Computed values

## rock-salt SnSe (space group No. 225)
r2SCAN+SOC results
remark: The undoped crystal's own electrons and holes change the coefficient by 10 μV/K or more up to 10¹⁸ per cm³ at 300 K, up to 10¹⁹ at 600 K and up to 10²⁰ at 900 K, and the second set's often at heavier doping and lower temperature too. Those values, of which some even have their sign reversed, hang on the gap, and on giving electrons and holes the same relaxation time. r2SCAN usually makes a gap too narrow. HSE06 gives these bands a gap of 0.20 eV
undoped Seebeck coefficient (300 K): -72 μV/K
undoped Seebeck coefficient (600 K): -34 μV/K
undoped Seebeck coefficient (900 K): -8 μV/K